Simulation summary

1. Ge2TiV (#65): DFT-PBE volume of the conventional unit cell 123.0 Å³, number of formula units Z 2, volume per atom 15.38 Å³
2. MgNPS2 (#147): r2SCAN+rVV10 volume of the conventional unit cell 699.6 Å³, number of formula units Z 8, volume per atom 17.49 Å³